| Crystal | Space group | Functional | Remark | Result |
|---|---|---|---|---|
| CuK2S4V | Fddd | DFT (PBEsol) | - | unit cell volume 1524 Å³; number of atoms in the cell 64 |
| Co5Ga4Mn | R-3m | r2SCAN meta-GGA | - | unit-cell volume (hexagonal axes, Z = 3) 350.4 Å³; volume per atom 11.68 Å³ |
| CoGa5In5La2 | I-4m2 | DFT (PBE) | - | unit cell volume 619.1 Å³; number of formula units Z 2; volume per atom 23.81 Å³ |
| GeHfNi | F-43m | r²SCAN+rVV10 | - | volume of the unit cell (Z = 4) 195.2 Å³ |
| Hf3Te2Tl | P4/mmm | r²SCAN+rVV10 | - | unit cell volume (6 atoms) 150.3 Å³; volume per atom 25.05 Å³ |
| BiHf2Ir2Sb | P-4m2 | MACE-MPA-0 (machine-learned potential) | - | cell volume (6 atoms) 130.6 Å³ |
| BaFeO6Te | P312 | DFT (PBEsol) | doubtful | conventional cell volume (9 atoms) 128.9 Å³ |
| NbPdZn2 | P4/nmm | r2SCAN meta-GGA | - | cell volume V 120.8 Å³; number of atoms in the cell 8 |